Q: What does r²SCAN give for PdPt4Ta (space group C2/m, #12)?
A: The average Ta Bader charge is 1.85 e, the average Pd Bader charge is -0.06 e and the average Pt Bader charge is -0.45 e.

Task: estimate the r²SCAN result for Br4Cl6Cs2Mg3Rb2 (space group Cmce, #64).
Answer: E_f -2.12 eV per atom

Q: What does r²SCAN give for Ge6Ir7La4 (space group Im-3m, #229)?
A: The volume-normalized absorption cross section of a small nanosphere in water (400–700 nm) is 9.3 μm²/μm³ and the volume-normalized absorption cross section of a small nanosphere in water (700–1350 nm) is 3.3 μm²/μm³.

Q: What does r²SCAN give for CoIr2La6Pd (space group R3, #146)?
A: The zz component of the Co electric-field-gradient tensor in its principal axis system is -1.92 ×10²¹ V/m², the electric field gradient asymmetry η at the cobalt nucleus is 0.00, the magnitude of the Co quadrupole coupling constant is 19.5 MHz, the highest-frequency Co NQR line is 4.18 MHz, the zz component of the Pd electric-field-gradient tensor in its principal axis system is -6.63 ×10²¹ V/m² and the electric field gradient asymmetry η at the palladium nucleus is 0.00.